Calculations on P6_3/mcm Hf5Si3(10-10)/Fm-3m Yb(110) with r2SCAN+rVV10 yield a work of separation per unit area of 2.38 J/m^2 and a shortest distance across the interface of 2.94 Å.
With r2SCAN+rVV10, we obtain for Fm-3m Au(110)/Cmcm Sr2Ta2O7(010) (remark: this method failed a lab check: work of separation) a work of separation per unit area of 0.733 J/m^2.
Calculations on P6_3/mmc GaS(0001)/Pnma SnS(100) with r2SCAN+rVV10 yield a work of separation per unit area of 0.291 J/m^2, a shortest distance across the interface of 3.50 Å and a dipole-induced potential shift at the interface of -0.0234 eV.
With r2SCAN+rVV10, we obtain for Cu(111) on top of α-MoB-structured MoB(110) an interface separation energy of 3.60 J/m^2, a work of adhesion W_ad (at most 2γ_metal) of 3.60 J/m^2, an angle of contact of 20 ° and an interfacial distance of 1.58 Å.
With r2SCAN+rVV10, we obtain for Fm-3m Pt(111)/P4_2/nmc HfO2(101) (remark: this method failed a lab check: work of separation) a work of separation per unit area of 1.36 J/m^2.
With r2SCAN+rVV10, we obtain for I4/mmm In(001)/Pnma Ir2Si(001) a work of separation per unit area of 2.55 J/m^2, a shortest distance across the interface of 2.63 Å and a contact potential difference (CPD) of -1.09 eV.
With r2SCAN+rVV10, we obtain for I222 Ag2BaSnSe4(001) on Fm-3m NaF(100) a work of separation per unit area of 0.22 J/m^2, a shortest distance across the interface of 2.74 Å and a dipole-induced potential shift at the interface of 0.43 eV.
Calculations on Ru(0001) on BaO-ended BaTiO3(001) (cubic perovskite structure) with r2SCAN+rVV10 (remark: this method failed a lab check: a work of adhesion's change between two substrates) yield an interface separation energy of 0.66 J/m^2, a work of adhesion W_ad (at most 2γ_metal) of 0.66 J/m^2 and an angle of contact of 143 °.
Calculations on Cmcm CaPtO3(110)/Immm CsS(101) with r2SCAN+rVV10 yield a work of separation per unit area of 0.96 J/m^2, a shortest distance across the interface of 2.40 Å and a dipole-induced potential shift at the interface of 3.57 eV.
Calculations on P4/nmm InBi(001) on P63/mmc V2AlC(0001) with r2SCAN+rVV10 yield a work of separation per unit area of 2.54 J/m^2, a shortest distance across the interface of 2.71 Å and a contact potential difference (CPD) of -0.456 eV.
With r2SCAN+rVV10, we obtain for P6_3/mmc Nd(0001)/R-3m Sr3P2O8(0001) (remark: this method failed a lab check: work of separation) a work of separation per unit area of 0.61 J/m^2.
Calculations on I-43d Cu15Si4(100)/Fm-3m HgPo(100) with r2SCAN+rVV10 yield a work of separation per unit area of 1.66 J/m^2, a shortest distance across the interface of 2.65 Å and a contact potential difference (CPD) of -0.08 eV.
Calculations on Im-3m Li(110)/P6_322 Ni3N(10-11) with r2SCAN+rVV10 yield a work of separation per unit area of 2.73 J/m^2, a shortest distance across the interface of 2.42 Å and a contact potential difference (CPD) of -1.22 eV.
With r2SCAN+rVV10, we obtain for Im-3m Ra(100)/P2_1/c La2SiO5(100) (remark: this method failed a lab check: work of separation) a work of separation per unit area of 0.845 J/m^2.
With r2SCAN+rVV10, we obtain for Rh(001) on top of rock salt-structured SrO(001) (remark: this method failed a lab check: a work of adhesion's change between two substrates) an interface separation energy of 1.18 J/m^2, a work of adhesion W_ad (at most 2γ_metal) of 1.18 J/m^2 and an angle of contact of 128 °.
Calculations on I4/mcm W5Si3(101)/P6/mmm TaB2(0001) with r2SCAN+rVV10 yield a work of separation per unit area of 5.01 J/m^2, a shortest distance across the interface of 2.49 Å and a contact potential difference (CPD) of -0.07 eV.
With r2SCAN+rVV10, we obtain for Pm-3m SrTiO3(100)/P4mm BaTiO3(100) a work of separation per unit area of 2.97 J/m^2, a shortest distance across the interface of 1.92 Å and a dipole-induced potential shift at the interface of -2.80 eV.
With r2SCAN+rVV10, we obtain for P-4m2 AlGaAs2(100) [zincblende (110)]/Immm RbO(001) a work of separation per unit area of 0.41 J/m^2, a shortest distance across the interface of 3.55 Å and a dipole-induced potential shift at the interface of 3.01 eV.
Calculations on P6_3/mmc Ti2AlN(0001)/C2/m NbAs2(10-1) with r2SCAN+rVV10 yield a work of separation per unit area of 3.33 J/m^2, a shortest distance across the interface of 2.34 Å and a contact potential difference (CPD) of -0.20 eV.
With r2SCAN+rVV10, we obtain for Pnma LaCrO3(100)/Fddd Ag2SO4(011) a work of separation per unit area of 1.36 J/m^2, a shortest distance across the interface of 2.17 Å and a dipole-induced potential shift at the interface of 0.27 eV.
With r2SCAN+rVV10, we obtain for P-6m2 MoP(10-11)/I4/mcm Ba3TiS5(001) (remark: this method failed a lab check: work of separation) a work of separation per unit area of 1.06 J/m^2.
With r2SCAN+rVV10, we obtain for P-3m1 Sc2C(0001)/I4/mcm Pt3Ge(101) a work of separation per unit area of 4.67 J/m^2, a shortest distance across the interface of 2.62 Å and a contact potential difference (CPD) of -0.99 eV.
Calculations on Fm-3m Cu(111)/P4_2/m PdS(110) with r2SCAN+rVV10 (remark: this method failed a lab check: work of separation) yield a work of separation per unit area of 1.65 J/m^2.
With r2SCAN+rVV10, we obtain for Pm-3m HoHg(110) on Pn-3m Cu2O(110) (remark: this method failed a lab check: work of separation) a work of separation per unit area of 3.51 J/m^2.
With r2SCAN+rVV10, we obtain for I41/amd Sn(100) on P63/mmc Cr2AlC(0001), fit 2 a work of separation per unit area of 3.27 J/m^2, a shortest distance across the interface of 2.60 Å and a contact potential difference (CPD) of -0.509 eV.
Calculations on Pnma LaLuO3(001) on Pnma LaYO3(001), fit 3 with r2SCAN+rVV10 yield a work of separation per unit area of 2.97 J/m^2 and a shortest distance across the interface of 2.17 Å.
With r2SCAN+rVV10, we obtain for Fm-3m Ag(100)/Fm-3m LaP(100) (remark: this method failed a lab check: work of separation) a work of separation per unit area of 1.31 J/m^2.
Calculations on I4/mmm NbGa3(001)/I4_1/amd TiO2(112) with r2SCAN+rVV10 (remark: this method failed a lab check: work of separation) yield a work of separation per unit area of 1.43 J/m^2.
With r2SCAN+rVV10, we obtain for Fm-3m PbSe(110) on Ia-3 Gd2O3(110) a work of separation per unit area of 0.79 J/m^2, a shortest distance across the interface of 2.25 Å and a dipole-induced potential shift at the interface of 1.20 eV.
With r2SCAN+rVV10, we obtain for R32 Ni3Se2(10-11)/Pnma HfSi(110) a work of separation per unit area of 2.17 J/m^2, a shortest distance across the interface of 2.14 Å and a contact potential difference (CPD) of 0.57 eV.
With r2SCAN+rVV10, we obtain for Fm-3m MnS(100)/P3_121 Te(10-10) a work of separation per unit area of 0.371 J/m^2, a shortest distance across the interface of 3.04 Å and a dipole-induced potential shift at the interface of 0.137 eV.
Calculations on Pm-3n V3Sb(100)/P2_1 HfZrO4(001) [ferroelectric hafnia (100)] with r2SCAN+rVV10 (remark: this method failed a lab check: work of separation) yield a work of separation per unit area of 2.47 J/m^2.